- NiMn(SeO4)2 in P-3m1: r²SCAN+U CBM effective mass 0.45 m_e
- CaMnP2O7 in P-1: r²SCAN+U C45 -4.4 GPa, C46 7.5 GPa, C56 1.8 GPa
- Fe3Co3Cu4 in P3m1: r²SCAN+rVV10 (remark: doubtful: it includes the strain energy of another functional's geometry) ΔEf 0.1 eV atom⁻¹
- ordered Mo2Si0.25Ge0.75 in P422: MACE-MPA-0 (machine-learned potential) lowest zone-centre optic mode frequency (negative when imaginary) 59.84 cm⁻¹
- LuYO2(O2) in Cm: DFT (r2SCAN) max. EO coefficient rij 0.69 pm/V, largest product of the cubed refractive index and the Pockels coefficient 5.74 pm/V, max. EO figure of merit n³r/εr (εr parallel to the field) 0.52 pm/V
- Li4CrOsO6 in C2: r²SCAN + spin-orbit coupling orbital moment μL of Cr for b-axis magnetisation -0.026 Bohr magnetons
- Na3Tl2NbSe6 in C2/m: r²SCAN+rVV10 electric field gradient (EFG) Vzz at thallium nuclei 1.40 ×10²¹ V/m², quadrupole asymmetry parameter for thallium 0.32, electric field gradient (EFG) Vzz at niobium nuclei -1.46 ×10²¹ V/m², quadrupole asymmetry parameter for niobium 0.51, Nb NQCC (absolute value) 11.3 MHz, highest nuclear quadrupole resonance frequency of niobium 1.85 MHz
- YScAgZn in F-43m: DFT (r2SCAN) wavelength of the reflectance dip 460 nm, reflectivity at the bottom of the spectral dip 30 %
- CuAu-I-type GaAs0.5Sb0.5: DFT (PBEsol) cell length a 4.167 Å, c-axis length 5.889 Å, density ρ 5.458 g/cm³, average distance from each atom to its closest neighbor 2.523 Å
- Ba3Ta2O7 in I4/mmm: hybrid DFT (HSE06) maximum atomic magnetic moment μ_max 0.12 Bohr magnetons, magnetisation μ0M 0.04 T
- SrCdS2O8 in R-3: hybrid DFT (HSE06) computed Eg (direct) 6.675 eV
- LaCuIn3 in Fmm2: WC DOS within ~0.4 eV of EF 0.354 states/eV per atom
- Mg4Ag5Al in P4/mmm: DFT (r2SCAN) wavelength of the reflectance dip 740 nm, reflectivity at the bottom of the spectral dip 62 %
- Sr2CaPd3Sb4 in P-4m2: r²SCAN+rVV10 C11 83.9 GPa, C12 60.3 GPa, C13 61.1 GPa, C33 98.3 GPa, C66 24.9 GPa
- Ag2CdSiS4 in I-42m: DFT (LDA) CBM effective mass 0.16 m_e
- NiSO4 in P21/m, temperature: 300 K: r²SCAN+U+rVV10 median vg (heat carriers, lowest-κ direction) 1.7 km/s, median relaxation time τ of the heat carriers in the most thermally resistive direction 14 ps